First-principles data

- BKMgO3 (No. 198): r2SCAN total magnetization per formula unit 0.00 μB
- CsF6GeLi (No. 74): r2SCAN total spin moment 0.00 μB/formula unit
- Mn3C (Pnma): PBE total magnetic moment per formula unit 0.00 μB
- monoclinic O2W (No. 14): HSE06 total magnetization per formula unit 0.00 μB